Computed values

1. CuAl [R3]: r2SCAN meta-GGA unit cell volume (hexagonal axes, Z = 12) 319.9 Å³, volume per atom 13.33 Å³
2. TaTcIrAl [P42/mmc]: DFT (PBEsol) volume of the unit cell (8 atoms) 117.5 Å³
3. K<sub>3</sub>GaS<sub>3</sub> [P2<sub>1</sub>/c, no. 14]: HSE06 hybrid DFT cell volume (28 atoms) 799.1 Å³
4. Hg3STe2 [Cm]: DFT (PBEsol) unit cell volume 376.6 Å³, number of formula units Z 2
5. GeSi<sub>3</sub> [Pmma, no. 51]: DFT-LDA unit cell volume (8 atoms) 164.6 Å³
6. PdInTe<sub>4</sub> [Cmcm, no. 63]: r²SCAN+rVV10 volume of the unit cell 699.8 Å³, number of atoms in the cell 24, volume per atom 29.16 Å³
7. TaNO [C2/m]: DFT (PBEsol) unit-cell volume (Z = 8) 321.1 Å³
8. AgHgF<sub>7</sub> [Imma, no. 74]: DFT (PBE) unit cell volume 699.8 Å³, number of formula units Z 4
9. WMoSi<sub>4</sub> [P4/mmm, no. 123]: DFT (PBE) unit cell volume 82.19 Å³, number of atoms in the cell 6
10. Co4GeB [Pnma]: r2SCAN meta-GGA cell volume V 246.5 Å³, number of atoms in the cell 24
11. orthorhombic tungsten monoboride: DFT (PBE) cell volume V (Z = 4) 83.92 Å³, volume per atom 10.49 Å³
12. Sr<sub>2</sub>AgPd<sub>3</sub>Al<sub>4</sub> [P-4m2, no. 115]: r2SCAN meta-GGA cell volume V 205.3 Å³, number of atoms in the cell 10, volume per atom 20.53 Å³